DFT results

| Formula | Space group | Theory | Density of electronic states g(E) within roughly 0.2 eV on either side of the Fermi level [states/eV per atom] |
|---|---|---|---|
| Ta-Ag-Cu compound TaAgCu4 | #216 | r²SCAN | 0.248 |